Calculated properties

Al₂CTe [I4̄2d]; r2SCAN + SOC (remark: The undoped crystal's own electrons and holes change the coefficient by 10 μV/K or more up to 10¹⁸ per cm³ at 900 K, and the second set's often at heavier doping and lower temperature too. Those values hang on the gap, and on giving electrons and holes the same relaxation time. r2SCAN usually makes a gap too narrow. HSE06 gives these bands a gap of 1.26 eV); S_undoped(600 K) -419 μV/K; S_undoped(900 K) -272 μV/K
TlTmS₂ [R3̄m]; r2SCAN + SOC; intrinsic Seebeck coefficient along the a axis at 900 K 83 μV/K; intrinsic Seebeck coefficient along the c axis at 900 K 494 μV/K
SbAsS₃ [Pnma]; r2SCAN + SOC; intrinsic Seebeck coefficient along the a axis at 900 K -127 μV/K; thermopower S (undoped, b direction, 900 K) -626 μV/K
Bi₄GeS₇ [Cm]; r2SCAN + SOC (remark: The undoped crystal's own electrons and holes change the coefficient by 10 μV/K or more up to 10¹⁹ per cm³ at 600 K and up to 10²⁰ at 900 K, and the second set's often at heavier doping and lower temperature too. Those values, of which some even have their sign reversed, hang on the gap, and on giving electrons and holes the same relaxation time. r2SCAN usually makes a gap too narrow. HSE06 gives these bands a gap of 0.56 eV); intrinsic Seebeck coefficient along the direction of highest electrical conductivity at 300 K -373 μV/K; intrinsic Seebeck coefficient along the direction of highest electrical conductivity at 600 K -217 μV/K; intrinsic Seebeck coefficient along the direction of highest electrical conductivity at 900 K -172 μV/K; Seebeck coefficient S of the undoped material at 300 K along the axis of second-highest conductivity -300 μV/K; Seebeck coefficient S of the undoped material at 600 K along the axis of second-highest conductivity -166 μV/K; Seebeck coefficient S of the undoped material at 900 K along the axis of second-highest conductivity -126 μV/K
BiAlAsO₆ [P3̄1c]; r2SCAN + SOC (remark: The undoped crystal's own electrons and holes change the coefficient by 10 μV/K or more up to 10²¹ per cm³ at 300 K, up to 10²¹ at 600 K and up to 10²¹ at 900 K, and the second set's often at heavier doping and lower temperature too. Those values hang on the overlap, and on giving electrons and holes the same relaxation time. r2SCAN can close a real gap. HSE06 gives these bands no gap); intrinsic Seebeck coefficient along the a axis at 300 K -1 μV/K; intrinsic Seebeck coefficient along the a axis at 600 K 4 μV/K; intrinsic Seebeck coefficient along the a axis at 900 K 11 μV/K; intrinsic Seebeck coefficient along the c axis at 300 K 6 μV/K; intrinsic Seebeck coefficient along the c axis at 600 K 9 μV/K; intrinsic Seebeck coefficient along the c axis at 900 K 14 μV/K
BaAgAuSiTe4 [C2]; HSE06 + SOC; S_undoped(300 K) 92 μV/K; S_undoped(600 K) 46 μV/K; S_undoped(900 K) 36 μV/K
Hg2ZnS3 [P3m1]; r2SCAN + SOC (remark: The undoped crystal's own electrons and holes change the coefficient by 10 μV/K or more up to 10¹⁹ per cm³ at 600 K and up to 10¹⁹ at 900 K, and the second set's often at heavier doping and lower temperature too. Those values, of which some even have their sign reversed, hang on the gap, and on giving electrons and holes the same relaxation time. r2SCAN usually makes a gap too narrow. HSE06 gives these bands a gap of 0.97 eV); intrinsic Seebeck coefficient along the a axis at 300 K -436 μV/K; intrinsic Seebeck coefficient along the a axis at 600 K -204 μV/K; intrinsic Seebeck coefficient along the a axis at 900 K -134 μV/K; intrinsic Seebeck coefficient along the c axis at 300 K -549 μV/K; intrinsic Seebeck coefficient along the c axis at 600 K -293 μV/K; intrinsic Seebeck coefficient along the c axis at 900 K -220 μV/K
NbSe2Cl2 [P-1]; HSE06 + SOC; intrinsic Seebeck coefficient along the direction of highest electrical conductivity at 900 K -1070 μV/K; Seebeck coefficient S of the undoped material at 900 K along the axis of second-highest conductivity 685 μV/K; undoped Seebeck coefficient along the third-best conducting direction at 900 K 507 μV/K
LuPdAs [P6̄2m]; HSE06 + SOC; intrinsic Seebeck coefficient along the a axis at 300 K -16 μV/K; intrinsic Seebeck coefficient along the a axis at 600 K -11 μV/K; intrinsic Seebeck coefficient along the a axis at 900 K -8 μV/K; intrinsic Seebeck coefficient along the c axis at 300 K 1 μV/K; intrinsic Seebeck coefficient along the c axis at 600 K 6 μV/K; intrinsic Seebeck coefficient along the c axis at 900 K 6 μV/K
Ag₅SbS₄ [Cmc2₁]; HSE06 + SOC; intrinsic Seebeck coefficient along the a axis at 900 K -320 μV/K; thermopower S (undoped, b direction, 900 K) -818 μV/K; intrinsic Seebeck coefficient along the c axis at 900 K -657 μV/K
SrCuNb₂O₆F [I4̄m2]; r2SCAN + SOC (remark: The undoped crystal's own electrons and holes change the coefficient by 10 μV/K or more up to 10²⁰ per cm³ at 300 K, up to 10²¹ at 600 K and up to 10²¹ at 900 K, and the second set's often at heavier doping and lower temperature too. Those values, of which some even have their sign reversed, hang on the gap, and on giving electrons and holes the same relaxation time. r2SCAN usually makes a gap too narrow. HSE06 gives these bands a gap of 1.28 eV; The holes are so heavy that they may hop rather than move in bands, which the calculation assumes); S_undoped(300 K) -304 μV/K; S_undoped(600 K) -200 μV/K; S_undoped(900 K) -165 μV/K
SiAsS3 [C2/m]; r2SCAN + SOC; intrinsic Seebeck coefficient along the direction of highest electrical conductivity at 900 K 666 μV/K; Seebeck coefficient S of the undoped material at 900 K along the axis of second-highest conductivity -524 μV/K
rock salt TbAs; r2SCAN + SOC (remark: The undoped crystal's own electrons and holes change the coefficient by 10 μV/K or more up to 10²⁰ per cm³ at 300 K, up to 10²¹ at 600 K and up to 10²¹ at 900 K, and the second set's often at heavier doping and lower temperature too. Those values, of which some even have their sign reversed, hang on the overlap, and on giving electrons and holes the same relaxation time. r2SCAN can close a real gap. In the DFT code and without spin-orbit coupling, HSE06 gives these bands no gap); S_undoped(300 K) -7 μV/K; S_undoped(600 K) -14 μV/K; S_undoped(900 K) -18 μV/K
Bi₃AsSe₃ [P2₁/m]; HSE06 + SOC; S_undoped(300 K) -22 μV/K; S_undoped(600 K) -29 μV/K; S_undoped(900 K) -50 μV/K
Sr₂CrN₃ [P1̄]; r2SCAN + SOC (remark: The undoped crystal's own electrons and holes change the coefficient by 10 μV/K or more up to 10¹⁸ per cm³ at 600 K and up to 10¹⁹ at 900 K, and the second set's often at heavier doping and lower temperature too. Those values, of which some even have their sign reversed, hang on the gap, and on giving electrons and holes the same relaxation time. r2SCAN usually makes a gap too narrow. HSE06 gives these bands a gap of 1.94 eV); S_undoped(600 K) -494 μV/K; S_undoped(900 K) -391 μV/K
AgIn₂SbTe₂ [I4̄m2]; r2SCAN + SOC (remark: The undoped crystal's own electrons and holes change the coefficient by 10 μV/K or more up to 10¹⁹ per cm³ at 300 K, up to 10¹⁹ at 600 K and up to 10²⁰ at 900 K, and the second set's often at heavier doping and lower temperature too. Those values, of which some even have their sign reversed, hang on the gap, and on giving electrons and holes the same relaxation time. r2SCAN usually makes a gap too narrow. HSE06 gives these bands a gap of 0.28 eV); intrinsic Seebeck coefficient along the a axis at 300 K -82 μV/K; intrinsic Seebeck coefficient along the a axis at 600 K -66 μV/K; intrinsic Seebeck coefficient along the a axis at 900 K -68 μV/K; intrinsic Seebeck coefficient along the c axis at 600 K -68 μV/K; intrinsic Seebeck coefficient along the c axis at 900 K -75 μV/K
Ba₂Mg₂Sb₃ [C2/m]; HSE06 + SOC; intrinsic Seebeck coefficient along the direction of highest electrical conductivity at 600 K 75 μV/K; intrinsic Seebeck coefficient along the direction of highest electrical conductivity at 900 K 73 μV/K; Seebeck coefficient S of the undoped material at 600 K along the axis of second-highest conductivity -88 μV/K; undoped Seebeck coefficient along the third-best conducting direction at 600 K -57 μV/K; undoped Seebeck coefficient along the third-best conducting direction at 900 K -24 μV/K
CuAl₂AsSe₂ [I4̄m2]; HSE06 + SOC; S_undoped(900 K) -539 μV/K
BaPtS₂ [Cmcm]; r2SCAN + SOC (remark: The undoped crystal's own electrons and holes change the coefficient by 10 μV/K or more up to 10¹⁹ per cm³ at 300 K, up to 10²⁰ at 600 K and up to 10²⁰ at 900 K, and the second set's often at heavier doping and lower temperature too. Those values, of which some even have their sign reversed, hang on the gap, and on giving electrons and holes the same relaxation time. r2SCAN usually makes a gap too narrow. HSE06 gives these bands a gap of 0.92 eV); S_undoped(300 K) 32 μV/K; S_undoped(600 K) -22 μV/K; S_undoped(900 K) -33 μV/K
WTe2 [P-6m2]; HSE06 + SOC; S_undoped(600 K) -80 μV/K; S_undoped(900 K) -90 μV/K
CuMo₂SbO₈ [C2/c]; HSE06 + SOC; S_undoped(900 K) -774 μV/K
CdTe [P6₄22]; HSE06 + SOC; S_undoped(600 K) -416 μV/K; S_undoped(900 K) -280 μV/K
CaAg2SiTe4 [I-42m]; r2SCAN + SOC; intrinsic Seebeck coefficient along the a axis at 900 K 221 μV/K; intrinsic Seebeck coefficient along the c axis at 900 K 260 μV/K
Ag₂BeGeSe₄ [I4̄]; HSE06 + SOC; S_undoped(900 K) -615 μV/K
Ag₂CdSiTe₃Se [Cm]; HSE06 + SOC; S_undoped(600 K) -506 μV/K; S_undoped(900 K) -354 μV/K
BaSi₂ [P4₃32]; HSE06 + SOC; S_undoped(300 K) 330 μV/K; S_undoped(600 K) 208 μV/K; S_undoped(900 K) 154 μV/K
In2GaAlTe4 [C2]; HSE06 + SOC; intrinsic Seebeck coefficient along the direction of highest electrical conductivity at 600 K -633 μV/K; intrinsic Seebeck coefficient along the direction of highest electrical conductivity at 900 K -470 μV/K; Seebeck coefficient S of the undoped material at 600 K along the axis of second-highest conductivity 523 μV/K; Seebeck coefficient S of the undoped material at 900 K along the axis of second-highest conductivity 427 μV/K; undoped Seebeck coefficient along the third-best conducting direction at 600 K 367 μV/K; undoped Seebeck coefficient along the third-best conducting direction at 900 K 336 μV/K
Ge₂AsS₂ [C2/m]; r2SCAN + SOC (remark: The undoped crystal's own electrons and holes change the coefficient by 10 μV/K or more up to 10²¹ per cm³ at 300 K, up to 10²¹ at 600 K and up to 10²¹ at 900 K, and the second set's often at heavier doping and lower temperature too. Those values hang on the overlap, and on giving electrons and holes the same relaxation time. r2SCAN can close a real gap. HSE06 gives these bands no gap); S_undoped(300 K) 6 μV/K; S_undoped(600 K) 11 μV/K; S_undoped(900 K) 15 μV/K
HoAgTe₂ [P4̄2₁m]; r2SCAN + SOC (remark: The undoped crystal's own electrons and holes change the coefficient by 10 μV/K or more up to 10¹⁸ per cm³ at 900 K, and the second set's often at heavier doping and lower temperature too. Those values hang on the gap, and on giving electrons and holes the same relaxation time. r2SCAN usually makes a gap too narrow. In the DFT code and without spin-orbit coupling, HSE06 gives these bands a gap of 1.42 eV); intrinsic Seebeck coefficient along the a axis at 600 K 414 μV/K; intrinsic Seebeck coefficient along the a axis at 900 K 282 μV/K; intrinsic Seebeck coefficient along the c axis at 600 K -245 μV/K; intrinsic Seebeck coefficient along the c axis at 900 K -204 μV/K
Zn2SnO4 [Cmmm]; r2SCAN + SOC (remark: The undoped crystal's own electrons and holes change the coefficient by 10 μV/K or more up to 10¹⁸ per cm³ at 900 K, and the second set's often at heavier doping and lower temperature too. Those values hang on the gap, and on giving electrons and holes the same relaxation time. r2SCAN usually makes a gap too narrow. HSE06 gives these bands a gap of 2.49 eV); intrinsic Seebeck coefficient along the a axis at 900 K -376 μV/K; thermopower S (undoped, b direction, 900 K) -722 μV/K; intrinsic Seebeck coefficient along the c axis at 900 K -708 μV/K
Cs7Au5O2 [Immm]; HSE06 + SOC; S_undoped(900 K) -875 μV/K
HfTe₅ [Cmcm]; HSE06 + SOC; S_undoped(300 K) -79 μV/K; S_undoped(600 K) -86 μV/K; S_undoped(900 K) -65 μV/K